DFT results

crystal & space group & case & theory & remark & result \\
\hline
tetragonal ZnAu2Hf & #123 & - & DFT-PBEsol & - & density of states within about 0.2 eV of the Fermi energy 0.603 states/eV per atom; ⟨vF⟩ 6.177 10⁵ m/s; free-carrier plasma energy averaged over all directions 6.614 eV; Drude ħω_p (ab-plane component) 7.152 eV; ρ × λ (directional average) 8.506 10⁻¹⁶ Ω m²; resistivity–mean free path product in the basal plane 7.024 10⁻¹⁶ Ω m² \\
Ca2B2SiO7 & P-421m & -1% uniaxial strain along [100] & DFT (LDA) & doubtful & harmonic average of the effective mass of holes over crystal directions 3.372 m₀ \\
C4H8N2O4 & C2/m & at 8 GPa & HSE06+D3 & - & d_max from N to its first coordination shell 1.028 Å; volumetric strain -19.29 % \\
tetragonal Al3CuAs2Se2 & #115 & - & HLE17 & - & harmonic average of the effective mass of holes over crystal directions 0.555 m₀ \\
orthorhombic AgNi2Ba2 & #71 & - & DFT-r2SCAN & - & absorption cross section per unit volume of a small sphere in water from 400 to 700 nm 19 μm²/μm³; absorption cross section per unit volume of a small sphere in water from 700 to 1350 nm 6.1 μm²/μm³ \\
monoclinic In2Au3Pd2 & #12 & - & DFT-r2SCAN & - & plasma energy 7.03 eV; rms Fermi velocity ⟨v_F²⟩^(1/2) 10.7 ×10⁵ m/s; bulk resistivity × electron mean free path 10.9 ×10⁻¹⁶ Ω m²; ħω_p,min 6.37 eV; largest principal value of ωp 7.94 eV; figure of merit ρλ along the optimal transport axis 8.70 ×10⁻¹⁶ Ω m² \\
filled skutterudite Fe4KSb12 & - & - & DFT-r2SCAN & - & mass density 7.23 g/cc; cohesion energy 2.98 eV/atom; electronic density of states at the Fermi level N(EF) 0.36 per eV per atom \\
cubic GaCuZrSc & #216 & - & DFT-r2SCAN & - & real part of the dielectric function at 633 nm -0.33; optical dielectric constant (imaginary part, 633 nm) 17 \\